MoPr2Te4O14 (space group No. 2)
functional: r2SCAN shifted to the HSE06 gap
index of refraction at 589 nm along a principal axis tilted 17° from b: 2.01
n(589 nm) at 33° from c: 2.06
589 nm refractive index along an indicatrix axis inclined at 16° to a: 2.11

UAgRbS3 (space group No. 63)
functional: r2SCAN+rVV10 shifted to the HSE06 gap
refractive index at 589 nm for light polarized along a: 2.58
RI at 589 nm (along b): 2.18
refractive index nc at 589 nm: 2.44

dimethylammonium copper trichloride (C2H8Cl3CuN) (space group No. 15)
functional: r2SCAN+rVV10 shifted to the HSE06 gap
n(589 nm) at 62° from c: 1.64
RI at 589 nm (along b): 1.80
589 nm refractive index along an indicatrix axis inclined at 26° to a: 1.83

Hf2Na6O7 (space group No. 2)
functional: r2SCAN shifted to the HSE06 gap
index of refraction at 589 nm along a principal axis tilted 31° from b: 1.75
589 nm refractive index along an indicatrix axis inclined at 10° to a: 1.79
n(589 nm) at 38° from c: 1.80

ScAgPo2 (space group P-3m1)
functional: r2SCAN+rVV10 shifted to the HSE06 gap
real part of the refractive index at 589 nm with the electric field perpendicular to c: 3.82
refractive index nc at 589 nm: 4.33

C6H4N2O10Zn (space group No. 15)
functional: r2SCAN+rVV10 shifted to the HSE06 gap
RI at 589 nm (along b): 1.72
n(589 nm) at 6° from c: 1.99
principal refractive index at 589 nm (axis close to the bc-plane normal): 2.33

BiCa2LiSe4 (space group No. 10)
functional: r2SCAN shifted to the HSE06 gap + SOC
n(589 nm) at 49° from c: 3.34
RI at 589 nm (along b): 3.46
589 nm refractive index along an indicatrix axis inclined at 30° to a: 3.68

BiNa2AsSe4 (space group No. 10)
functional: r2SCAN+rVV10 shifted to the HSE06 gap
n(589 nm) nearly ⊥ ab: 3.60
589 nm refractive index along an indicatrix axis inclined at 8° to a: 4.58
RI at 589 nm (along b): 4.95

CoCd2PbF8 (space group No. 10)
functional: r2SCAN+U shifted to the HSE06 gap
589 nm refractive index along an indicatrix axis inclined at 24° to a: 1.70
RI at 589 nm (along b): 1.71
n(589 nm) at 27° from c: 1.71

MnFeO4B (space group No. 62)
functional: r2SCAN+U shifted to the HSE06 gap
refractive index at 589 nm for light polarized along a: 2.53
RI at 589 nm (along b): 2.35
refractive index nc at 589 nm: 2.63

TiGa2F6 (space group No. 164)
functional: r2SCAN+U+rVV10 shifted to the HSE06 gap
real part of the refractive index at 589 nm with the electric field perpendicular to c: 2.26
refractive index nc at 589 nm: 1.89

C16H17N3O2 (space group P-1)
functional: r2SCAN+rVV10 shifted to the HSE06 gap
589 nm refractive index along an indicatrix axis inclined at 22° to a: 1.68
index of refraction at 589 nm along a principal axis tilted 49° from b: 1.80
n(589 nm) at 16° from c: 1.85